Calculated properties

Task: estimate the r²SCAN+rVV10 with HSE06 band edges result for a F_S center in I-copper tungsten sulfide (in the growth that favours it most).
Answer: formation energy ΔEf with the Fermi level at the center of the bandgap 1.98 eV

Task: estimate the r²SCAN with HSE06 band edges result for a Sn_As center in chalcopyrite BeSnAs2 (in the growth that favours it most).
Answer: formation energy ΔEf with the Fermi level at the center of the bandgap 1.16 eV

Q: What does r²SCAN with HSE06 band edges give for a V_Pt center in Pt3 Se8 Ta2 (#55) (site 2a at 0 0 0, in the growth that favours it most) (remark: further charges may be stable)?
A: The formation energy ΔEf with the Fermi level at the center of the bandgap is 1.15 eV.

Task: estimate the r²SCAN with HSE06 band edges result for a Cu_Ag center in Ag1 Cu2 P1 S4 (#31) (in the growth that favours it most) (remark: further charges may be stable).
Answer: formation energy ΔEf with the Fermi level at the center of the bandgap 0.16 eV

Q: What does r²SCAN with HSE06 band edges give for a V_Os center in Ga3 Os1 (#136) (in the growth that favours it most)?
A: The formation energy ΔEf with the Fermi level at the center of the bandgap is 2.16 eV.

Task: estimate the r²SCAN+rVV10 with HSE06 band edges result for a Mg_Pr center in Cs3 Pm1 Pr2 S6 (#12) (in the growth that favours it most) (remark: further charges may be stable).
Answer: formation energy ΔEf with the Fermi level at the center of the bandgap 1.04 eV

Q: What does r²SCAN with HSE06 band edges give for an Al_Be center in chalcopyrite beryllium silicon nitride (#122) (in the growth that favours it most)?
A: The formation energy ΔEf with the Fermi level at the center of the bandgap is -0.43 eV.

Task: estimate the r²SCAN+rVV10 with HSE06 band edges result for a H_i center in Cs1 Dy1 S4 (#125) (in the growth that favours it most).
Answer: formation energy ΔEf with the Fermi level at the center of the bandgap 1.05 eV

Q: What does r²SCAN+rVV10 with HSE06 band edges give for a Te_Ga center in defect chalcopyrite zinc gallium telluride (site 2c at 0 0.5 0.25, in the growth that favours it most)?
A: The formation energy ΔEf with the Fermi level at the center of the bandgap is 1.46 eV.

Q: What does r²SCAN with HSE06 band edges give for a Zn_i center in cubic gallium arsenide (in the growth that favours it most)?
A: The formation energy ΔEf with the Fermi level at the center of the bandgap is 2.43 eV.

Q: What does r²SCAN+rVV10 with HSE06 band edges give for a Ge_As center in As4 Sr3 (#43) (site 16b at 0.09 0.5 0.0, in the growth that favours it most)?
A: The formation energy ΔEf with the Fermi level at the center of the bandgap is 0.98 eV.

Q: What does r²SCAN with HSE06 band edges give for a Nb_Sn center in tin disulfide (SnS2) (#227) (in the growth that favours it most) (remark: further charges may be stable)?
A: The formation energy ΔEf with the Fermi level at the center of the bandgap is 0.70 eV.

Task: estimate the r²SCAN+rVV10 with HSE06 band edges result for a Cl_Se center in In1 Sb1 Se1 (#8) (site 2a at 0.89 0 0.22, in the growth that favours it most).
Answer: formation energy ΔEf with the Fermi level at the center of the bandgap 0.74 eV

Task: estimate the r²SCAN with HSE06 band edges result for an O_i center in Bi1 Lu1 O3 (#62) (in the growth that favours it most) (remark: further charges may be stable).
Answer: formation energy ΔEf with the Fermi level at the center of the bandgap 0.05 eV

Q: What does r²SCAN with HSE06 band edges give for a S_P center in Ag3 Ge3 P6 Sn2 (#217) (in the growth that favours it most) (remark: further charges may be stable)?
A: The formation energy ΔEf with the Fermi level at the center of the bandgap is 1.25 eV.

Task: estimate the r²SCAN with HSE06 band edges result for O vacancy in MgCd2ZnO4 (Imma) (site 8i at 0.23 0.25 0.49, in the growth that favours it most) (remark: further charges may be stable).
Answer: formation energy ΔEf with the Fermi level at the center of the bandgap -0.46 eV

Q: What does r²SCAN with HSE06 band edges give for a Cu_i center in Cu1 S2 Sc1 (#156) (in the growth that favours it most)?
A: The formation energy ΔEf with the Fermi level at the center of the bandgap is 0.57 eV.

Q: What does r²SCAN with HSE06 band edges give for Ti vacancy in Pb3ZrTi2O9 (Pmm2) (in the growth that favours it most)?
A: The formation energy ΔEf with the Fermi level at the center of the bandgap is 0.08 eV.

Task: estimate the r²SCAN+rVV10 with HSE06 band edges result for La on Ba's site in CaAl2Si2-type BaCd2As2 (P-3m1) (in the growth that favours it most).
Answer: formation energy ΔEf with the Fermi level at the center of the bandgap -0.09 eV

Task: estimate the r²SCAN with HSE06 band edges result for interstitial Cu in AgCuS (Pnma) (in the growth that favours it most).
Answer: formation energy ΔEf with the Fermi level at the center of the bandgap 0.78 eV

Q: What does r²SCAN+rVV10 with HSE06 band edges give for an O_S center in Ag1 Bi1 P2 S6 (#2) (site 2i at 0.18 0.82 0.08, in the growth that favours it most) (remark: further charges may be stable)?
A: The formation energy ΔEf with the Fermi level at the center of the bandgap is 0.51 eV.

Q: What does r²SCAN with HSE06 band edges give for a Si_N center in beta-germanium nitride (site 6h at 0.33 0.3 0.25, in equilibrium with the phases into which the crystal would decompose)?
A: The formation energy ΔEf with the Fermi level at the center of the bandgap is 5.76 eV.

Q: What does r²SCAN+rVV10 with HSE06 band edges give for a V_Se center in As1 In1 Se1 (#62) (in the growth that favours it most)?
A: The formation energy ΔEf with the Fermi level at the center of the bandgap is 1.18 eV.

Task: estimate the r²SCAN with HSE06 band edges result for interstitial H in PbSb2O6-type CaSb2O6 (P-31m) (in the growth that favours it most) (remark: further charges may be stable).
Answer: formation energy ΔEf with the Fermi level at the center of the bandgap -0.26 eV